Simulation summary

SevenNet-l3i5 (machine-learned potential) predicts that Au₇Pt₂ in P3̄1m, #162 has an elastic constant C44 of 17.78 GPa, a Poisson's ratio (Hill average) of 0.425, a longitudinal speed of sound in a polycrystal of 3.167 km/s, a transverse speed of sound in a polycrystal of 1.141 km/s and an elastic Debye temperature of 148.9 K.
MACE-MPA-0 (machine-learned potential) predicts that Sc₂SbSe in R3̄m, #166 has an elastic constant C44 of 60.19 GPa, a Poisson's ratio (Hill average) of 0.235, a longitudinal speed of sound in a polycrystal of 4.777 km/s, a transverse speed of sound in a polycrystal of 2.811 km/s and an elastic Debye temperature of 326.2 K.
MACE-MPA-0 (machine-learned potential) predicts that ZrNbGe2Sb2 in P4mm has an elastic constant C44 of 92.48 GPa, a Poisson's ratio (Hill average) of 0.240, a longitudinal speed of sound in a polycrystal of 5.784 km/s, a transverse speed of sound in a polycrystal of 3.384 km/s and an elastic Debye temperature of 411.1 K.
PET-MAD-S 1.6 (machine-learned potential) gives NaSr₃Pd in I4mm, #107 an elastic constant C44 of 4.59 GPa, a Poisson's ratio (Hill average) of 0.285, a longitudinal speed of sound in a polycrystal of 2.758 km/s, a transverse speed of sound in a polycrystal of 1.512 km/s and an elastic Debye temperature of 143.3 K.
PET-OMat-S (machine-learned potential) gives SrPdH2 in R-3m an elastic constant C44 of 6.60 GPa, a Poisson's ratio (Hill average) of 0.355, a longitudinal speed of sound in a polycrystal of 3.288 km/s, a transverse speed of sound in a polycrystal of 1.558 km/s and an elastic Debye temperature of 200.5 K.
PET-OMat-S (machine-learned potential) gives Al₃As₂Sb in P3̄m1, #164 an elastic constant C44 of 29.87 GPa, a Poisson's ratio (Hill average) of 0.293, a longitudinal speed of sound in a polycrystal of 4.905 km/s, a transverse speed of sound in a polycrystal of 2.654 km/s and an elastic Debye temperature of 322.6 K.
PET-OMAD-S (machine-learned potential) gives Ti3W4 in R-3m an elastic constant C44 of 44.98 GPa, a Poisson's ratio (Hill average) of 0.386, a longitudinal speed of sound in a polycrystal of 4.433 km/s, a transverse speed of sound in a polycrystal of 1.908 km/s and an elastic Debye temperature of 256.4 K.
PET-OMat-S (machine-learned potential) gives Hg2Zn3S4Se in R3m an elastic constant C44 of 20.84 GPa, a Poisson's ratio (Hill average) of 0.322, a longitudinal speed of sound in a polycrystal of 3.889 km/s, a transverse speed of sound in a polycrystal of 1.991 km/s and an elastic Debye temperature of 232.1 K.